Formula, Symmetry, Case, Theory, Result
TiTe (titanium monotelluride), I41md, -, DFT-HSE06, theoretical E_g^SOC 0.00 eV
KHgFe2I8, P-1, -, r2SCAN+U+rVV10, theoretical E_g^SOC 0.00 eV
Ti2Ni2Sb, P4/mbm, -, DFT-r2SCAN, theoretical E_g^SOC 0.00 eV
BiScTaO6, P42nm, -, DFT-HSE06, theoretical E_g^SOC 0.00 eV
CdSiP0.5As1.5, I-42d, random solid solution, DFT-HSE06, theoretical E_g^SOC 1.71 eV
AuGeTe, Pmn21, -, DFT-HSE06, theoretical E_g^SOC 0.00 eV
LuTa0.35Nb0.65O4, C2/c, random solid solution, DFT-HSE06, theoretical E_g^SOC 5.23 eV; theoretical smallest valence-to-conduction band separation at the same k-point 5.38 eV; theoretical E_g bowing factor 0.71 eV
Sc2HfAlN, P4/mmm, -, DFT-r2SCAN, theoretical E_g^SOC 0.00 eV
Ti3PbC2, P63/mmc, -, DFT-r2SCAN, theoretical E_g^SOC 0.00 eV
Cu2MnTe4, Imma, -, DFT-r2SCAN, theoretical E_g^SOC 0.00 eV
Mg2Si0.257Sn0.743, Fm-3m, random solid solution, DFT-HSE06, theoretical E_g^SOC 0.24 eV; theoretical E_g bowing factor -0.38 eV
Hf2RhCu, P4/mmm, -, DFT-r2SCAN, theoretical E_g^SOC 0.00 eV